Calculated properties

r2SCAN run on Y2SiP (space group Cmcm, #63) finished: Y 4d orbital occupancy per atom = 2.1, Si 3p orbital occupancy per atom = 3.0, Si 3p-band center vs. EF (occupied states) = -2.97 eV, P 3p orbital occupancy per atom = 4.0, P 3p-band center vs. EF (occupied states) = -2.75 eV